RhAl8 [I4/mmm]; r2SCAN; bare intraband plasma frequency ħω_p 7.31 eV; unscreened plasma energy (minimum over polarisation directions) 6.65 eV; lowest plasmon excitation energy 16.86 eV; plasmonic quality factor −ε_1/ε_2 at 633 nm 0.79; total solar absorptance of an opaque surface 22 %; light transmittance τ_v of a 10 nm layer 14 %
MgCoAl3 [Pnma]; r2SCAN; bare intraband plasma frequency ħω_p 3.96 eV; unscreened plasma energy (minimum over polarisation directions) 3.44 eV; lowest plasmon excitation energy 15.88 eV; plasmonic quality factor −ε_1/ε_2 at 633 nm 0.06; total solar absorptance of an opaque surface 36 %; light transmittance τ_v of a 10 nm layer 19 %
MgFe6Ge6 [P6/mmm]; r2SCAN; bare intraband plasma frequency ħω_p 1.90 eV; unscreened plasma energy (minimum over polarisation directions) 1.83 eV; lowest plasmon excitation energy 18.32 eV; total solar absorptance of an opaque surface 45 %; light transmittance τ_v of a 10 nm layer 23 %; bandwidth of hyperbolic dispersion 0.00 eV
Co3SnB [Pm-3m]; r2SCAN; bare intraband plasma frequency ħω_p 4.30 eV; lowest plasmon excitation energy 16.31 eV; total solar absorptance of an opaque surface 49 %; light transmittance τ_v of a 10 nm layer 27 %; average imaginary part of the interband relative permittivity (800–2500 nm) 16
Sr2MgAl3Ge4 [P-4m2]; r2SCAN; bare intraband plasma frequency ħω_p 5.36 eV; unscreened plasma energy (minimum over polarisation directions) 1.54 eV; lowest plasmon excitation energy 13.56 eV; total solar absorptance of an opaque surface 43 %; light transmittance τ_v of a 10 nm layer 23 %; bandwidth of hyperbolic dispersion 0.83 eV
AcNi3Cu2 [P6/mmm]; r2SCAN; bare intraband plasma frequency ħω_p 3.68 eV; unscreened plasma energy (minimum over polarisation directions) 3.24 eV; lowest plasmon excitation energy 9.21 eV; plasmonic quality factor −ε_1/ε_2 at 633 nm 0.07; total solar absorptance of an opaque surface 41 %; light transmittance τ_v of a 10 nm layer 21 %
ordered Hf0.7Zr0.3 [Immm]; r2SCAN; bare intraband plasma frequency ħω_p 3.66 eV; unscreened plasma energy (minimum over polarisation directions) 3.42 eV; lowest plasmon excitation energy 16.60 eV; plasmonic quality factor −ε_1/ε_2 at 633 nm 0.01; total solar absorptance of an opaque surface 41 %; light transmittance τ_v of a 10 nm layer 22 %
Y2Pd3AuGa4 [P-4m2]; r2SCAN; bare intraband plasma frequency ħω_p 5.23 eV; unscreened plasma energy (minimum over polarisation directions) 4.03 eV; lowest plasmon excitation energy 13.20 eV; plasmonic quality factor −ε_1/ε_2 at 633 nm 1.0; total solar absorptance of an opaque surface 32 %; light transmittance τ_v of a 10 nm layer 41 %